Calculations on orthorhombic CuO4Pd3 [Pmna] (start: r²SCAN+U) with G0W0 from r²SCAN+U yield an energy separation between spin-up and spin-down conduction band minima from single-shot GW on r2SCAN+U of 0.00 eV and a VBM spin splitting from G0W0 with an r2SCAN+U starting point of 0.00 eV.